Calculated properties

When Tl3Pt2Ir3Te10 (space group C2/m) is calculated with r2SCAN, the magnetic moment is 0.00 μB/formula unit. When Cd2GeSe4 (space group No. 62) is calculated with HSEsol, the magnetic moment per formula unit is 0.00 μB. When the Rh-Ni compound Rh3Ni2 (space group No. 166) is calculated with revTPSS (remark: another spin order may be lower), the net magnetic moment is 1.58 μB per formula unit. We ran r2SCAN on SrAl2Ge2O8 (space group No. 147) and found that its magnetic moment per formula unit is 0.00 μB. We ran HSE06 on CoAu4Ni2Cu (space group P4mm) (remark: doubtful: the cell isn't fully relaxed; another spin order may be lower) and found that its magnetic moment is 4.62 μB per formula unit. We ran HSEsol on manganese silicide (Mn15Si26) (space group No. 122) (remark: in its own antiferromagnetic order) and found that its magnetic moment is 0.00 μB/formula unit. When Mn6AgZnN2 (space group P4/mmm) is calculated with LDA (remark: another spin order may be lower), the total spin moment is 8.68 μB per formula unit. We ran r2SCAN+rVV10 on La5ThIn2 (space group P4/mmm) and found that its magnetic moment is 0.00 μB/formula unit. When Zn3Te2I2 (space group No. 26) is calculated with r2SCAN+D4, the net magnetic moment is 0.00 μB/formula unit. We ran WC on NbNi9Zn2 (space group P4/mmm) (remark: another spin order may be lower) and found that its total magnetization is 1.79 μB per formula unit. When yttrium indium telluride (YInTe3) (space group No. 40) is calculated with r2SCAN+rVV10, the magnetic moment per formula unit is 0.00 μB. When the Ti-Fe-Ir-Ga compound TiFeIrGa (space group No. 216) is calculated with r2SCAN+rVV10, the magnetic moment per formula unit is 0.00 μB. We ran r2SCAN+rVV10 on NbTeSe (space group No. 164) (remark: the magnetic order is undecided) and found that its net moment per formula unit is 0.9 μB. When MnBr2 (manganese bromide) (space group No. 12) is calculated with HSE06, the total magnetic moment is 0.00 μB/formula unit. We ran r2SCAN on TiSb (titanium monoantimonide) (space group No. 225) and found that its magnetic moment is 0.00 μB/formula unit. When cesium barium lanthanum fluoride (CsBaLaF6) (space group No. 107) is calculated with r2SCAN, the total magnetic moment is 0.00 μB/formula unit. We ran r2SCAN+rVV10 on MoSiO5 (space group No. 62) and found that its total magnetic moment is 0.00 μB/formula unit. When the Cs-Pt-Sn compound Cs4PtSn9 (space group No. 129) is calculated with r2SCAN+rVV10, the total magnetic moment is 0.00 μB per formula unit. We ran r2SCAN on the Fe-Ni-Pt-Sn compound Fe3Ni2Pt6Sn2 (space group No. 217) and found that its net moment is 11.47 μB/formula unit. We ran r2SCAN on Th5Si2C (space group No. 15) and found that its net moment per formula unit is 0.30 μB. When AgMo(PO4)F2 (space group No. 14) is calculated with r2SCAN+rVV10 (remark: the magnetic order is undecided), the magnetic moment is 0.00 μB per formula unit. When orthorhombic calcium titanate is calculated with r2SCANh, the net magnetic moment is 0.00 μB per formula unit. We ran r2SCAN on calcium copper silicide (Ca2CuSi3) (space group No. 69) and found that its net moment is 0.00 μB/formula unit. When francium neptunium oxide (Fr2Np2O7) (space group No. 12) is calculated with r2SCAN, the magnetic moment per formula unit is 0.00 μB.